Computed values

Q: What does r²SCAN shifted to the HSE06 gap give for magnesium selenate (MgSeO4) [Pnma]?
A: The refractive index at long wavelengths is 1.69, the electronic permittivity is 2.87, the refractive index at 589 nm is 1.71, the birefringence at long wavelengths is 0.026, the birefringence at 589 nm is 0.026 and the Abbe number is 56.

Task: estimate the r²SCAN result for Ca2CuFeO3Se [P4/nmm] (remark: has imaginary modes).
Answer: most imaginary phonon frequency -106 cm-1, highest phonon frequency 744 cm-1 and highest longitudinal phonon frequency at gamma 743 cm-1

Task: estimate the r²SCAN+rVV10 result for Al2SeS2 [C2/m] (temp. 600 K).
Answer: median free path (heat carriers) 4.8 nm, median speed (heat carriers) 2.6 km/s and median lifetime (heat carriers) 1.7 ps

Q: What does r²SCAN give for Rb2KMg2H7 [I4/mmm]?
A: The energy above hull is 2 meV/atom, the cohesive energy is 2.18 eV/atom and the density is 2.39 g/cm³.